Calculated properties

Cu$_2$O$_6$SeSi (P-1) by HSE06+D3 -> unit-cell volume (Z = 4) 518.8 Å³, volume per atom 12.97 Å³
BaH$_2$Se$_2$Ti (Pmm2) by DFT (PBE) -> unit-cell volume (Z = 1) 103.1 Å³, volume per atom 17.19 Å³